DFT results

DFT-r2SCAN run on TiW3 [Fm-3m], interstitial H finished: binding energy of one added H atom = -0.01 eV, volume that one added H atom takes up = 2.9 Å³, change of the cell's net moment with one H atom added = 0.00 μB